Computed values

Formula	Symmetry	Case	Method	Result
Ta₂W₃S₈Se₂	Cm	free-standing 2D crystal, 2L	rVV10	DOS within ~0.2 eV of EF 0.274 states/eV per atom
AuCuCoSn	P3m1	-	vdW-DF3-opt1	DOS within ~0.2 eV of EF 0.624 states/eV per atom; Fermi-surface average of vF 3.550 10⁵ m/s